| Crystal | Space group | System | Functional | V/N [Å3/atom] |
|---|---|---|---|---|
| Cu2C3S3 | P-1, No. 2 | at 12 GPa | r2SCAN | 12.0 |
| Sc3ZrN4 | Cmmm, No. 65 | - | r2SCAN | 11.5 |
| CoNiPt14 | Amm2, No. 38 | - | r2SCAN | 14.9 |
| Fe2CoAl | F-43m, No. 216 | - | r2SCAN | 11.6 |